{"compound": "scheelite LuVO4", "system": "H_{i}, growth conditions giving the lowest defect formation energy", "method": "r2SCAN with HSE06 band edges", "formation energy at the VBM for charge state +1 [eV]": -1.67, "formation energy at the VBM for charge state 0 [eV]": 1.28, "formation energy at the VBM for charge state -1 [eV]": 6.28}
{"compound": "monoclinic GaSe", "space_group": "C2/m, monoclinic", "system": "O_{Se}, 4i site at (0.34, 0, 0.32)", "method": "r2SCAN+rVV10 with HSE06 band edges", "transition level (0/2-) above Ev [eV]": 2.14, "transition level (0/2-) below Ec [eV]": 0.02}
{"compound": "Pb3SnSe4", "space_group": "C2/m", "method": "HISS", "atomic volume [Å³ per atom]": 28.6}
{"compound": "monoclinic MnVO4", "space_group": "Cm, monoclinic", "method": "r2SCAN+U", "Mn 3d orbital occupancy per atom": 4.9, "occupied Mn 3d band centre relative to the VBM [eV]": -3.92, "V 3d orbital occupancy per atom": 2.8, "occupied V 3d band centre relative to the VBM [eV]": -4.58, "O 2p orbital occupancy per atom": 4.9, "occupied O 2p band centre relative to the VBM [eV]": -3.81}
{"compound": "trigonal Ta8SiC3", "space_group": "P-3m1, trigonal", "method": "GGA-PBEsol", "bulk modulus B [GPa]": 236}
{"compound": "monoclinic Ba4ZnCdAs4", "space_group": "Cm, monoclinic", "method": "PET-OMat-S (machine-learned potential)", "remark": "doubtful: this method may have relaxed the cell to another structure than the given one; without LO-TO splitting", "highest Γ-point phonon frequency [1/cm]": 177}
{"compound": "tetragonal WPt12In3", "space_group": "P4/mmm, tetragonal", "method": "r²SCAN", "maximum ρλ over the transport axes [×10⁻¹⁶ Ω m²]": 39.5, "transport spin polarization [%]": 7}
{"compound": "orthorhombic Ca3VN3", "space_group": "Cmcm, orthorhombic", "system": "Va_{N}, on the 8g position, fractional coordinates 0.19, 0.62, 0.25", "method": "r2SCAN with HSE06 band edges", "ZPL (h⁺ capture at q = 0) [eV]": 1.20, "relaxation energy for hole capture in charge state 0 [eV]": 0.31, "mean phonon energy ħω for hole capture at q = 0 [meV]": 53, "Huang–Rhys factor (lower bound) for hole capture in the 0 charge state": 5.8, "classical activation energy for non-radiative capture of a hole by the defect with charge 0 [eV]": 0.64, "peak photon energy emitted if hole capture by the 0 charge state is radiative [eV]": 0.89}
{"compound": "Pm-3m RuAl(100) on P4/mmm BaNb4O6(001)", "method": "r2SCAN+rVV10", "ideal work of separation (W_sep) [J m-2]": 3.65, "shortest interfacial contact distance [Å]": 2.14, "Φ(RuAl) − Φ(BaNb4O6) [eV]": 1.48}
{"compound": "tetragonal LaCoIrSn2", "space_group": "P4/nmm, tetragonal", "system": "193Ir Mössbauer spectrum", "method": "r²SCAN", "isomeric shift of iridium referred to Ir metal [mm/s]": -0.70}
{"compound": "C4H3BF2LiNO4", "space_group": "Pnma", "method": "r2SCAN+rVV10", "E above hull [meV atom⁻¹]": 183, "E_coh [eV per atom]": 5.26, "theoretical density [g cm⁻³]": 1.76}
{"compound": "cubic NaLi3TiS4", "space_group": "P-43m, cubic", "method": "r²SCAN", "theoretical energy gap [eV]": 2.97}
{"compound": "tetragonal BiCrWO6", "space_group": "P4_2nm, tetragonal", "system": "300 K", "method": "r2SCAN+U", "lattice contribution to the thermal conductivity [W m⁻¹ K⁻¹]": 3.8, "lattice thermal conductivity without isotope scattering [W m⁻¹ K⁻¹]": 3.8, "polycrystalline lattice thermal conductivity (100 nm grain size) [W m⁻¹ K⁻¹]": 3.0, "lattice thermal diffusivity (D_lat) [mm²/s]": 1.5, "isochoric heat capacity per unit volume [MJ/(m³ K)]": 2.59, "specific-heat-weighted anharmonic phonon linewidth in percent of frequency": 3.0}
{"compound": "cubic silver bromide (110) on monoclinic hafnium oxide (10-1)", "method": "r2SCAN+rVV10", "ideal work of separation (W_sep) [J m-2]": 0.736, "shortest interfacial contact distance [Å]": 2.20, "interface dipole potential [eV]": 0.333}
{"compound": "amorphous 88.9ZnO–11.1In2O3 (mol%)", "method": "r2SCAN+rVV10", "remark": "a learned potential made the glass; this method failed its lab check; its conductivities tend to be low", "κAF at 100 K [W m⁻¹ K⁻¹]": 0.482, "κAF at 150 K [W m⁻¹ K⁻¹]": 0.610, "κAF at 200 K [W m⁻¹ K⁻¹]": 0.695, "κAF at 250 K [W m⁻¹ K⁻¹]": 0.751, "κAF at 400 K [W m⁻¹ K⁻¹]": 0.835, "κAF at 500 K [W m⁻¹ K⁻¹]": 0.859}
{"compound": "Li2AgBiBr6", "space_group": "R3", "system": "+3% biaxial strain in the (0001) plane", "method": "r²SCAN", "softest optical mode frequency at q = 0 (negative if unstable) [1/cm]": 36.33, "direction-averaged optical dielectric constant": 4.310, "n∞ (orientational average)": 2.076, "refractive index difference ne − no": -0.020}